When MgSn5O6 (space group Cm) (at 6 GPa) is calculated with r²SCAN+D3(BJ), the d_max from O to its first coordination shell is 2.203 Å and the relative volume change is -10.89 %.